Simulation summary

Task: estimate the r²SCAN result for ScAuGaAl (Pmmm, #47).
Answer: Sc-site Vzz 0.47 ×10²¹ V/m², EFG asymmetry (Sc) 0.74, absolute value of eQV_zz/h at the scandium nucleus 2.52 MHz, maximum scandium nuclear quadrupole resonance (NQR) frequency 0.509 MHz, Ga-site Vzz 6.80 ×10²¹ V/m² and EFG asymmetry (Ga) 0.93

Q: What does r²SCAN+rVV10 give for EuCuBi (P63/mmc)?
A: The Eu-site Vzz is -0.30 ×10²¹ V/m², the EFG asymmetry (Eu) is 0.00, the absolute value of eQV_zz/h at the europium nucleus is 6.58 MHz, the maximum europium nuclear quadrupole resonance (NQR) frequency is 1.97 MHz, the Cu-site Vzz is 5.50 ×10²¹ V/m² and the EFG asymmetry (Cu) is 0.00.

Q: What does r²SCAN+rVV10 give for C8H16CuN2O5 (Pmmn, #59)?
A: The N-site Vzz is -6.34 ×10²¹ V/m², the EFG asymmetry (N) is 0.10, the absolute value of eQV_zz/h at the nitrogen nucleus is 3.14 MHz, the maximum nitrogen nuclear quadrupole resonance (NQR) frequency is 2.43 MHz, the Cu-site Vzz is -12.5 ×10²¹ V/m² and the EFG asymmetry (Cu) is 0.95.

Task: estimate the r²SCAN result for Ba4Zn3In (Pmm2, #25).
Answer: In-site Vzz 9.57 ×10²¹ V/m², EFG asymmetry (In) 0.40, absolute value of eQV_zz/h at the indium nucleus 179 MHz and maximum indium nuclear quadrupole resonance (NQR) frequency 29.4 MHz

Q: What does r²SCAN give for ordered YMg0.25Zn0.75 (Pmmm, #47)?
A: The Mg-site Vzz is -0.51 ×10²¹ V/m², the EFG asymmetry (Mg) is 0.57, the absolute value of eQV_zz/h at the magnesium nucleus is 2.48 MHz and the maximum magnesium nuclear quadrupole resonance (NQR) frequency is 0.703 MHz.

Task: estimate the r²SCAN+U result for BaPuF6 (R-3m, #166).
Answer: Ba-site Vzz -2.16 ×10²¹ V/m², EFG asymmetry (Ba) 0.00, absolute value of eQV_zz/h at the barium nucleus 12.3 MHz, maximum barium nuclear quadrupole resonance (NQR) frequency 6.16 MHz, F-site Vzz 4.25 ×10²¹ V/m² and EFG asymmetry (F) 0.07

Task: estimate the r²SCAN result for SrCa2PdN (P4/mmm, #123).
Answer: Sr-site Vzz -18.8 ×10²¹ V/m², EFG asymmetry (Sr) 0.00, absolute value of eQV_zz/h at the strontium nucleus 139 MHz, maximum strontium nuclear quadrupole resonance (NQR) frequency 23.1 MHz, Ca-site Vzz -11.6 ×10²¹ V/m² and EFG asymmetry (Ca) 0.07

Q: What does r²SCAN give for CsRbMgSn (Amm2, #38)?
A: The Cs-site Vzz is -4.70 ×10²¹ V/m², the EFG asymmetry (Cs) is 0.25, the absolute value of eQV_zz/h at the cesium nucleus is 0.390 MHz, the maximum cesium nuclear quadrupole resonance (NQR) frequency is 0.083 MHz, the Rb-site Vzz is -2.48 ×10²¹ V/m² and the EFG asymmetry (Rb) is 0.29.

Q: What does r²SCAN give for Mg2RhIn (P63/mmc, #194)?
A: The In-site Vzz is 26.7 ×10²¹ V/m², the EFG asymmetry (In) is 0.00, the absolute value of eQV_zz/h at the indium nucleus is 498 MHz and the maximum indium nuclear quadrupole resonance (NQR) frequency is 83.1 MHz.

Q: What does r²SCAN+rVV10 give for CaIn2As2 (R-3m, #166)?
A: The Ca-site Vzz is 0.52 ×10²¹ V/m², the EFG asymmetry (Ca) is 0.00, the absolute value of eQV_zz/h at the calcium nucleus is 0.510 MHz, the maximum calcium nuclear quadrupole resonance (NQR) frequency is 0.109 MHz, the In-site Vzz is -10.5 ×10²¹ V/m² and the EFG asymmetry (In) is 0.00.

Q: What does r²SCAN give for LaAgAsO (P4/nmm)?
A: The La-site Vzz is 10.5 ×10²¹ V/m², the EFG asymmetry (La) is 0.00, the absolute value of eQV_zz/h at the lanthanum nucleus is 52.4 MHz, the maximum lanthanum nuclear quadrupole resonance (NQR) frequency is 11.2 MHz, the Ag-site Vzz is 1.26 ×10²¹ V/m² and the EFG asymmetry (Ag) is 0.00.

Q: What does r²SCAN give for AgZnPS4 (Pna21)?
A: The Ag-site Vzz is 4.17 ×10²¹ V/m², the EFG asymmetry (Ag) is 0.29, the Zn-site Vzz is -1.57 ×10²¹ V/m², the EFG asymmetry (Zn) is 0.72, the absolute value of eQV_zz/h at the zinc nucleus is 4.63 MHz and the maximum zinc nuclear quadrupole resonance (NQR) frequency is 1.28 MHz.

Task: estimate the r²SCAN+rVV10 result for Mg2SiTe4 (Pnma, #62).
Answer: Si-site Vzz -0.36 ×10²¹ V/m² and EFG asymmetry (Si) 0.30

Task: estimate the r²SCAN result for NbPd14Au (P4/mmm, #123).
Answer: Nb-site Vzz -2.95 ×10²¹ V/m², EFG asymmetry (Nb) 0.00, absolute value of eQV_zz/h at the niobium nucleus 22.8 MHz and maximum niobium nuclear quadrupole resonance (NQR) frequency 3.80 MHz

Q: What does r²SCAN+rVV10 give for RaAl2Br8 (P2/c, #13)?
A: The Ra-site Vzz is -10.9 ×10²¹ V/m², the EFG asymmetry (Ra) is 0.85, the Al-site Vzz is 0.32 ×10²¹ V/m², the EFG asymmetry (Al) is 0.95, the absolute value of eQV_zz/h at the aluminum nucleus is 1.15 MHz and the maximum aluminum nuclear quadrupole resonance (NQR) frequency is 0.306 MHz.

Task: estimate the r²SCAN+rVV10 result for C18H20N2Se2 (P-1, #2).
Answer: N-site Vzz -8.72 ×10²¹ V/m², EFG asymmetry (N) 0.21, absolute value of eQV_zz/h at the nitrogen nucleus 4.31 MHz, maximum nitrogen nuclear quadrupole resonance (NQR) frequency 3.46 MHz, Se-site Vzz -51.0 ×10²¹ V/m² and EFG asymmetry (Se) 0.65